DFT results

Calculations on Ca<sub>3</sub>TeSe<sub>2</sub> (#71) with HSE06 yield a computed bandgap of 2.50 eV.

With r2SCAN+rVV10, we obtain for C<sub>2</sub>H<sub>7</sub>NaO<sub>4</sub>S<sub>2</sub> (#33) a computed bandgap of 4.81 eV.

Calculations on YInBi2 (P4/mmm) with HSE06 yield a computed bandgap of 0.00 eV.

Calculations on Zn<sub>3</sub>MgSeTe<sub>3</sub> (#25) with evGW0@PBEsol yield a computed bandgap of 2.49 eV.

With HSEsol, we obtain for Ga<sub>2</sub>SrTe<sub>2</sub>Se<sub>2</sub> (#66) a computed bandgap of 1.76 eV.

Calculations on BiCu<sub>2</sub>LiS<sub>4</sub> (#121) (+1.5% biaxial strain in the (001) plane) with PBEsol yield a computed bandgap of 0.00 eV.

Calculations on RbBiTe2 (R-3m) with HSE06 yield a computed bandgap of 1.60 eV.

With HSE06, we obtain for Pm2GeI2 (P-3m1) (remark: 4f levels left out) a computed bandgap of 0.40 eV.